DFT results

| crystal | symmetry | system | functional | result | expt. |
|---|---|---|---|---|---|
| Ge(PO4)F | Pnma, no. 62 | at a temperature of 300 K | DFT (r2SCAN) | lattice component of thermal conductivity (κ_l) 8.8 W m⁻¹ K⁻¹; k_L (no isotope scattering) 8.9 W m⁻¹ K⁻¹; lattice thermal conductivity including grain-boundary scattering (100 nm grains) 6.0 W m⁻¹ K⁻¹; lattice heat diffusivity 3.6 mm²/s; ρc_v 2.47 MJ/(m³ K); C_v-weighted anharmonic phonon linewidth as % of frequency 1.7 | - |
| Cu6SiGe | Pmm2, no. 25 | -2% uniaxial strain parallel to [100] | LDA (VWN) | density of electronic states g(E) within roughly 0.2 eV on either side of the Fermi level 0.274 states/eV per atom | - |
| A-type La2O3 | - | O_i center | DFT (r2SCAN) | metastable E(0/+1) - E_VBM -0.03 eV; metastable E(−1/0) - E_VBM 1.86 eV; metastable E(−2/−1) - E_VBM 1.01 eV | - |
| YbB6 | Pm-3m, no. 221 | (110) face, top layer YbB2, then 2 B | DFT (r2SCAN) | vacuum work function 3.31 eV | YbB6 (Pm-3m): work function 3.13 eV (thermionic) |